Computed values

r2SCAN, against HSE06's band edges gives interstitial H in BeGeSi2As2 (Cmc21) a defect donor level below the conduction band edge of 0.88 eV, an acceptor ionisation energy (EA − EV) of 0.34 eV, an energy separation between the deepest defect level and the nearest band edge of 0.34 eV and an E_f(H_i⁺, EF = E_VBM) of 1.63 eV.
r2SCAN, against HSE06's band edges gives interstitial H in orthorhombic Y2W3O12 (Pbcn) a defect donor level below the conduction band edge of 1.79 eV, an acceptor ionisation energy (EA − EV) of 4.36 eV, an energy separation between the deepest defect level and the nearest band edge of 1.79 eV and a formation energy of H_i⁺ at the VBM relative to H₂ gas of -2.22 eV.
r2SCAN, against HSE06's band edges predicts that hydrogen in an interstitial position (Hᵢ) in tetragonal HgBeTe₂ (#122) has a defect donor level below the conduction band edge of 0.84 eV, an energy separation between the deepest defect level and the nearest band edge of 0.84 eV, an acceptor ionisation energy (EA − EV) of 1.00 eV and an E_f(H_i⁺, EF = E_VBM) of 1.04 eV.
a hydrogen-like model (on r2SCAN+rVV10's band mass) gives zinc in an interstitial position (Znᵢ) in rock-salt lead selenide (remark: a hydrogen-like estimate) a defect donor level below the conduction band edge of 0.00 eV and an energy separation between the deepest defect level and the nearest band edge of 0.00 eV.